DFT results

| crystal | space group | theory | DOS at the Fermi level [per eV per atom] |
|---|---|---|---|
| Sr3CuGe2 | Pnma | r2SCAN meta-GGA | 0.59 |
| Zn$_{2}$In$_{3}$Ga$_{4}$ | P$\bar{1}$ | r2SCAN meta-GGA | 0.33 |
| CaYAuTe$_{3}$ | C2/m | r2SCAN+rVV10 | 0.020 |
| Zr$_{2}$CoAs | Amm2 | r2SCAN meta-GGA | 0.45 |
| Ni3Zn2Si | Cmmm | r2SCAN meta-GGA | 0.45 |
| YTi2Pd8 | C2/m | r2SCAN meta-GGA | 0.56 |
| Ca3Pd4 | R-3 | r2SCAN meta-GGA | 0.41 |
| Lu$_{3}$Ir | Pnma | r2SCAN meta-GGA | 0.66 |
| V$_{6}$CoIr | Pm$\bar{3}$ | r2SCAN meta-GGA | 0.56 |
| Y$_{2}$AgBi$_{4}$ | P$\bar{4}$m2 | r2SCAN+rVV10 | 0.44 |
| CaCoP | P2$_{1}$3 | r2SCAN meta-GGA | 0.27 |
| PtZnGa | Cm | r2SCAN meta-GGA | 0.35 |
| ScRhIrGa | Pmmm | r2SCAN meta-GGA | 0.13 |
| CaBi2TeO8 | Cmmm | r2SCAN meta-GGA | 0.13 |
| Ag$_{3}$Au$_{7}$Sn$_{2}$ | P2/m | r2SCAN meta-GGA | 0.34 |
| Ag$_{3}$PuCl$_{2}$F$_{6}$ | C2/m | r2SCAN+U | 0.31 |
| InV4Se8 | R-3m | r2SCAN meta-GGA | 0.40 |
| YPdP | P63/mmc | r2SCAN meta-GGA | 0.33 |
| DyTc2 | P63/mmc | r2SCAN meta-GGA | 1.12 |
| Zr5Si2As | I4/mcm | r2SCAN meta-GGA | 0.80 |
| Mo$_{6}$Fe$_{3}$NiN$_{2}$ | P2$_{1}$ | r2SCAN meta-GGA | 0.56 |
| HfPd$_{5}$Ag$_{2}$ | I4/mmm | r2SCAN meta-GGA | 0.32 |
| Nb$_{6}$Mo$_{2}$Ga | P$\bar{3}$m1 | r2SCAN meta-GGA | 0.59 |
| Ba2In5Sn3 | Ibam | r2SCAN meta-GGA | 0.35 |